## orthorhombic AsO4Yb (space group #63)
HSE results
largest atomic moment: 0.98 μB
magnetisation: 0.00 T
lead of parallel spins over the best other order: -7 meV per magnetic atom

## orthorhombic CoNa2O3 (space group #63)
r²SCAN results
largest atomic moment: 2.75 μB
magnetisation: 0.00 T
lead of parallel spins over the best other order: -386.9 meV per magnetic atom

## rhombohedral Ca3La8Ni8 (space group #166)
r²SCAN results
largest atomic moment: 0.26 μB
magnetisation: 0.00 T
size of the spin polarisation at Fermi level: 0.0 %
lead of parallel spins over the best other order: -35 meV per magnetic atom

## LuCrFeSi2 (space group P4/nmm)
r²SCAN results
largest atomic moment: 2.76 μB
magnetisation: 0.00 T
size of the spin polarisation at Fermi level: 0.0 %
lead of parallel spins over the best other order: -150 meV per magnetic atom